Calculated properties

At the r2SCAN meta-GGA level, SrSn4 [Imma] shows an Im ε_inter at ħω = 3 eV of 10 and an Im ε_inter at ħω = 5 eV of 4.3. According to r2SCAN meta-GGA, Cu8In3Mg [R3m] has an Im ε_inter at ħω = 0.5 eV of 81, an Im ε_inter at ħω = 0.75 eV of 26, an Im ε_inter at ħω = 1 eV of 15, an Im ε_inter at ħω = 1.25 eV of 14, an Im ε_inter at ħω = 1.5 eV of 19 and an Im ε_inter at ħω = 2 eV of 29. According to r2SCAN+rVV10, Sb3Tb4 [I-43d] has an Im ε_inter at ħω = 0.5 eV of 79, an Im ε_inter at ħω = 0.75 eV of 14, an Im ε_inter at ħω = 1 eV of 12, an Im ε_inter at ħω = 1.25 eV of 17, an Im ε_inter at ħω = 1.5 eV of 14 and an Im ε_inter at ħω = 2 eV of 9.9. According to r2SCAN+rVV10, GeLa8S4Se3 [R-3m] has an Im ε_inter at ħω = 3 eV of 4.1 and an Im ε_inter at ħω = 5 eV of 5.9.